Computed values

According to HSE06, NiAgNa2O4 (space group #10) has a calculated energy gap of 1.55 eV.

At the r²SCAN+rVV10 level, AlZn2AgTe4 (space group #111) shows a net spin moment of 0.00 μB/atom.

According to r²SCAN+rVV10 with HSE06 band edges, the point defect Rb_Cd in RbCdCl3 (rubidium cadmium trichloride) (space group #62) (Δμ at the growth limit of lowest defect ΔH_f) (remark: further charges may be stable) has a formation energy (E_F = E_g/2) of 0.98 eV.

At the r²SCAN level, Zn3AgPt4La2 (space group #115) shows an average interband ε₂ between 800 and 2500 nm of 41.

According to r²SCAN shifted to the HSE06 gap, GaCs2H5 (space group #107) has a calculated onset–gap separation (E_onset − E_gap) of 0.25 eV, a direct absorption edge (α = 10 μm⁻¹) of 4.87 eV, an absorption coefficient at 589 nm from direct transitions of 0.00 per μm and an ideal solar conversion efficiency of a 0.5 micron thick PV cell without phonon-assisted absorption of 4.8 %.

At the r²SCAN level, Co2TiGe (space group #123) (remark: doubtful: a missing or small moment may come from starting with too little spin, or none) shows an electronic density of states near the Fermi level (within about 0.4 eV) of 0.821 states/eV per atom and an energy relative to the Fm-3m ordering of 322.8 meV atom⁻¹.

At the r²SCAN level, Nb2TaHfC4 (space group #10) shows an imaginary part of the interband dielectric function at 0.5 eV of 61, an imaginary part of the interband dielectric function at 0.75 eV of 25, an imaginary part of the interband dielectric function at 1 eV of 15, an imaginary part of the interband dielectric function at 1.25 eV of 12, an imaginary part of the interband dielectric function at 1.5 eV of 11 and an imaginary part of the interband dielectric function at 2 eV of 8.0.

According to HSE06, the point defect V_Ga in Sr2GaTaO6 (strontium gallium tantalate) (space group #87) has a transition level ε(+/3-) measured from the VBM of 1.30 eV and a transition level ε(+/3-) measured down from the CBM of 4.37 eV.

At the r²SCAN+U level, NpKF6 (space group #163) shows a modulus of the Np atomic spin moment with SO coupling of 1.68 μ_B and a net spin moment with SOC of 1.90 μB per formula unit.

At the r²SCAN+U+rVV10 level, Mn2SnCl6 (space group P-31m) shows a CBM effective mass of 1.40 m0.

At the r²SCAN level, the (31-1) surface of YMoN2 (space group C2/m) shows a workfunction of 2.16 eV.

At the r²SCAN level, Ti6P2N (space group #12) (remark: metallic, and in good metals electrons carry most of the heat) shows a B/G ratio of 1.75, a speed of sound (longitudinal) of 7.87 km s⁻¹, a transverse elastic wave velocity v_t of 4.48 km s⁻¹, an average sound velocity of 4.98 km s⁻¹, a T_Debye of 618 K and a κ_ph,min of 1.6 W/m·K.

According to r²SCAN, PdNi2Sc (space group #123) has a principal EFG component V_zz at the Sc site of 0.26 ×10²¹ V/m², an EFG asymmetry (Sc) of 0.00, a magnitude of e²qQ/h at the Sc site of 1.39 MHz, a maximum scandium nuclear quadrupole resonance (NQR) frequency of 0.297 MHz, a principal EFG component V_zz at the Ni site of -1.29 ×10²¹ V/m² and an EFG asymmetry (Ni) of 0.99.

According to HSE06, RhLu3O6 (space group #148) has a calculated lowest direct bandgap of 3.90 eV and a calculated band gap including spin-orbit coupling of 3.89 eV.

According to r²SCAN, InIrMg2 (space group #194) has an elastic constant C11 of 167 GPa, an elastic constant C12 of 115 GPa, an elastic constant C13 of 42.3 GPa, an elastic constant C33 of 152 GPa and an elastic constant C44 of 20.9 GPa.

At the r²SCAN level, Sn2Pt2TaY (space group #31) shows a rigidity modulus of 63.2 GPa, an E of 164 GPa, a Poisson's ratio σ of 0.30, a density of 11.3 g/cm^3, a bulk modulus B of 133 GPa and a universal anisotropy of 0.05.

At the rev-vdW-DF2 level, P4SeO7 (space group #2) (P = 4 GPa) shows an average volume per atom of 13.2 Å³ per atom.

At the r²SCAN+U level, a Zn3V4P6O24(010) slab (space group #2) (O (out of VO3) termination above VO2 (out of VO3) and P) shows an energy of filled surface states above the top of the valence band of 0.29 eV and a directionally averaged tensile surface stress of 1.7 N/m.

According to PBEsol, HfSn2SiO8 (space group #65) has a calculated energy gap of 2.17 eV.

At the HSE06 level, Ca4Cu3AuGa2 (space group Cm) (+1% biaxial strain in the (001) plane) shows an electronic density of states near the Fermi level (within about 0.2 eV) of 0.353 states/eV per atom, a ΔE vs. the undeformed cell of 1.494 meV atom⁻¹ and a mean biaxial stress (tension positive) of 1.065 GPa.

In experiments on As2Te3 (C2/m), the band gap is 1.0 eV (298 K). According to G0W0 with spin-orbit coupling, As2Te3 (space group R3c) has a calculated energy gap of 1.50 eV.

According to r²SCAN+rVV10 with HSE06 band edges, P on S's site in 1T-HfS2 (space group P-3m1) has an acceptor ionization energy (0/-) of 0.63 eV and a transition level ε(0/-) measured down from the CBM of 1.23 eV.

According to r²SCAN, AgZr4Mg (space group #123) has an average Mg Bader charge of 1.00 e and an average Ag Bader charge of -1.14 e.

At the r²SCAN level, Ru2Pb3O8 (space group #5) shows an E_form of -1.16 eV per atom.

At the HISS level, Sn2PtSrSi (space group #107) shows an electronic density of states near the Fermi level (within about 0.2 eV) of 0.202 states/eV per atom.

At the r²SCAN+rVV10 shifted to the HSE06 gap level, BaGeF4 (space group #129) shows a zero-frequency electronic refractive index of 1.72, an optical dielectric constant of 2.94, an index of refraction at 589 nm of 1.74, a long-wavelength birefringence of 0.073, a Δn(589 nm) of 0.085 and a ν_d of 35.

According to r²SCAN+rVV10, ThNaCsI6 (space group #163) has a calculated lowest direct bandgap of 3.63 eV and a calculated band gap including spin-orbit coupling of 3.31 eV.

According to r²SCAN, CuSbF6 (cuprous hexafluoroantimonate) (space group #163) has a DOS at E_F of 0.12 per eV per atom.

At the r²SCAN level, CuPt3Sr2Sb4 (space group #115) shows a Drude plasma frequency of 4.07 eV, a Fermi velocity v_F (rms) of 6.25 ×10⁵ m/s, an electrical resistivity times electron MFP of 20.6 ×10⁻¹⁶ Ω m², a minimum unscreened plasma frequency of 3.24 eV, a max. plasma freq. of 4.42 eV and a ρ × λ (best axis) of 17.6 ×10⁻¹⁶ Ω m².

At the r²SCAN+D3(BJ) level, Sb4Se4I3Cl (space group #8) shows an E_form of -0.48 eV per atom.

At the r²SCAN+rVV10 level, amorphous 62.8In2O3·14.2Ga2O3·23MgO (remark: a learned potential made the glass) shows an amorphous limit of thermal conductivity (Cahill–Pohl) at room temperature of 0.93 W/m·K, a high-temperature minimum thermal conductivity (Cahill model) of 1.0 W/m·K, a longitudinal speed of sound of 5.07 km s⁻¹ and a shear-wave velocity V_S of 2.56 km s⁻¹.

At the r²SCAN+rVV10 level, C9H10ClNO3S (space group P-1) shows a hull distance of 267 meV atom⁻¹, an atomization energy per atom of 4.71 eV per atom and a density of 1.63 g/cm^3.